DFT results

CaGaSn2 (P4/mmm) | DFT-r2SCAN | energy above hull: 114 meV/atom | cohesive energy: 3.19 eV/atom | states at Fermi level: 0.41 per eV per atom | unenhanced Sommerfeld coefficient: 3.84 mJ/(mol K²) | density: 5.87 g/cm³ | formation energy with spin-orbit coupling: -0.332 eV/atom